First-principles data

| formula | space group | theory | result |
|---|---|---|---|
| Au4ZnAl | C2/c, #15 | r2SCAN | Au 5d orbital occupancy per atom 9.7; band center ε_5d − EF of occupied Au states -4.96 eV; Zn 3d orbital occupancy per atom 10; band center ε_3d − EF of occupied Zn states -7.71 eV; Al 3p orbital occupancy per atom 2.5; band center ε_3p − EF of occupied Al states -4.66 eV |
| La5In | Cmmm, #65 | r2SCAN | La 5d orbital occupancy per atom 2.3; band center ε_5d − EF of occupied La states -0.93 eV; La 4f orbital occupancy per atom 0.1; band center ε_4f − EF of occupied La states -0.61 eV; In 5s orbital occupancy per atom 1.2; band center ε_5s − EF of occupied In states -5.20 eV |
| V4Pt5Au | P4/mmm, #123 | r2SCAN | V 3d orbital occupancy per atom 3.8; band center ε_3d − EF of occupied V states -1.95 eV; Pt 5d orbital occupancy per atom 8.9; band center ε_5d − EF of occupied Pt states -4.12 eV; Au 5d orbital occupancy per atom 9.7; band center ε_5d − EF of occupied Au states -4.42 eV |
| CsKSn2O3 | R-3m, #166 | r²SCAN+rVV10 | Cs 5p orbital occupancy per atom 5.9; mean energy of the filled cesium 5p states measured from the valence band edge -8.74 eV; K 3p orbital occupancy per atom 6.0; mean energy of the filled potassium 3p states measured from the valence band edge -14.42 eV; Sn 5s orbital occupancy per atom 1.3; mean energy of the filled tin 5s states measured from the valence band edge -5.30 eV |
| BaCaF5 | Pmmm, #47 | r2SCAN | Ba 5p orbital occupancy per atom 5.9; band center ε_5p − EF of occupied Ba states -8.51 eV; F 2p orbital occupancy per atom 5.7; band center ε_2p − EF of occupied F states -1.51 eV |
| Tl2MgSn2S6 | C2/m, #12 | r²SCAN+rVV10 | Tl 6s orbital occupancy per atom 1.9; mean energy of the filled thallium 6s states measured from the valence band edge -4.36 eV; Tl 6p orbital occupancy per atom 0.9; Sn 5s orbital occupancy per atom 1.2; mean energy of the filled tin 5s states measured from the valence band edge -8.21 eV; Sn 5p orbital occupancy per atom 2.0 |
| ScIn3S6 | P2_1/m, #11 | r2SCAN | Sc 3d orbital occupancy per atom 1.6; In 5s orbital occupancy per atom 0.9; mean energy of the filled indium 5s states measured from the valence band edge -6.17 eV; In 5p orbital occupancy per atom 1.5; S 3p orbital occupancy per atom 4.7; mean energy of the filled sulfur 3p states measured from the valence band edge -2.44 eV |
| ordered BaIn0.5Al0.5 | Imm2, #44 | r2SCAN | Al 3p orbital occupancy per atom 2.8; band center ε_3p − EF of occupied Al states -1.48 eV |
| Ra2YbB6O12 | R-3, #148 | r2SCAN | Yb 5d orbital occupancy per atom 0.8; band center ε_5d − EF of occupied Yb states -7.81 eV; band center ε_4f − EF of occupied Yb states -0.07 eV; B 2p orbital occupancy per atom 0.8; band center ε_2p − EF of occupied B states -9.13 eV |
| YRhIn4 | Cmcm | r2SCAN | Y 4d orbital occupancy per atom 2.0; band center ε_4d − EF of occupied Y states -2.18 eV; Rh 4d orbital occupancy per atom 8.5; band center ε_4d − EF of occupied Rh states -2.38 eV; In 5s orbital occupancy per atom 1.1; band center ε_5s − EF of occupied In states -5.79 eV |
| Ni2AuAl2 | P4/mbm | r2SCAN | Ni 3d orbital occupancy per atom 9.0; band center ε_3d − EF of occupied Ni states -2.10 eV; Au 5d orbital occupancy per atom 9.6; band center ε_5d − EF of occupied Au states -5.24 eV; Al 3p orbital occupancy per atom 2.5; band center ε_3p − EF of occupied Al states -4.26 eV |
| D019 MoRh3 | - | r2SCAN | Mo 4d orbital occupancy per atom 5.1; band center ε_4d − EF of occupied Mo states -3.35 eV; Rh 4d orbital occupancy per atom 8.1; band center ε_4d − EF of occupied Rh states -3.39 eV |